Simulation summary

Within r²SCAN, vanadium iron phosphide (V5Fe4P4) (I4/m) is found to have a formation energy relative to the convex hull of 51 meV atom⁻¹, a cohesive energy of 4.92 eV atom⁻¹, a density of states at the Fermi level of 0.42 per eV per atom, a bare linear specific-heat coefficient γb of 12.9 mJ/(mol K²) and a ρ of 6.32 g/cm³. Ca2MnIr3Ge4 (P-4m2) was studied in r²SCAN, where its formation energy relative to the convex hull equals 71 meV atom⁻¹, its cohesive energy equals 5.04 eV atom⁻¹, its density of states at the Fermi level equals 0.55 per eV per atom, its bare linear specific-heat coefficient γb equals 13.0 mJ/(mol K²), its ρ equals 9.18 g/cm³ and its ΔEf with SOC equals -0.601 eV atom⁻¹. Ba2Pd4GeBi3 (P-4m2) was studied in r2SCAN+rVV10, where its formation energy relative to the convex hull equals 69 meV atom⁻¹, its cohesive energy equals 4.06 eV atom⁻¹, its density of states at the Fermi level equals 0.54 per eV per atom, its bare linear specific-heat coefficient γb equals 12.8 mJ/(mol K²), its ρ equals 9.39 g/cm³ and its ΔEf with SOC equals -0.639 eV atom⁻¹. AgCuPO4 (I-4) was studied in r²SCAN, where its entropy of lattice vibrations at 50 K equals 18.2 J/(mol K), its entropy of lattice vibrations at 100 K equals 52.5 J/(mol K), its entropy of lattice vibrations at 200 K equals 109.9 J/(mol K), its entropy of lattice vibrations at 298 K equals 155.4 J/(mol K), its entropy of lattice vibrations at 600 K equals 254.8 J/(mol K) and its entropy of lattice vibrations at 1000 K equals 338.1 J/(mol K). Within PBEsol+DMFT, hcp Ru (P63/mmc) is found to have an electronic specific-heat coefficient γ of 2.201 mJ/(mol K²). As measured, Ru (P63/mmc) has a Sommerfeld coefficient of 2.8 mJ/(mol K²) (A3). hafnium manganese germanide (HfMn6Ge6) (P6/mmm) was studied in r²SCAN, where its formation energy relative to the convex hull equals 6 meV atom⁻¹, its cohesive energy equals 4.03 eV atom⁻¹, its density of states at the Fermi level equals 0.25 per eV per atom, its bare linear specific-heat coefficient γb equals 7.7 mJ/(mol K²), its ρ equals 8.59 g/cm³ and its ΔEf with SOC equals -0.258 eV atom⁻¹. Within r²SCAN, Zr4CN (I41md) is found to have a formation energy relative to the convex hull of 33 meV atom⁻¹, a cohesive energy of 6.90 eV atom⁻¹, a density of states at the Fermi level of 0.62 per eV per atom, a bare linear specific-heat coefficient γb of 8.76 mJ/(mol K²) and a ρ of 6.50 g/cm³. TaNbSi2Sb2 (P4mm) was studied in r²SCAN, where its formation energy relative to the convex hull equals 33 meV atom⁻¹, its cohesive energy equals 5.19 eV atom⁻¹, its density of states at the Fermi level equals 0.17 per eV per atom, its bare linear specific-heat coefficient γb equals 2.40 mJ/(mol K²), its ρ equals 8.70 g/cm³ and its ΔEf with SOC equals -0.390 eV atom⁻¹.